a-ZrO2–crystalline HfWC2 interface, with 2 interfacial O atoms per nm² by DFT-r2SCAN (remark: a learned potential made the glass) -> metal work function after separation from the dielectric 5.297 eV, unrelaxed W_sep 3.944 J m⁻²
a-Al2O3–crystalline Hf3TiN4 interface by DFT-r2SCAN (remark: a learned potential made the glass) -> metal work function after separation from the dielectric 4.493 eV, unrelaxed W_sep 1.368 J m⁻²
a-Al2O3–MoZr interface by DFT-r2SCAN (remark: a learned potential made the glass) -> metal work function after separation from the dielectric 3.387 eV, unrelaxed W_sep 3.110 J m⁻²
a-Al2O3–AgAu interface by DFT-r2SCAN (remark: a learned potential made the glass) -> metal work function after separation from the dielectric 4.26 eV, unrelaxed W_sep 0.549 J m⁻²
a-Al2O3–crystalline Cr3Ir interface, with 2 interfacial O atoms per nm² by DFT-r2SCAN (remark: a learned potential made the glass) -> metal work function after separation from the dielectric 4.839 eV, unrelaxed W_sep 2.236 J m⁻²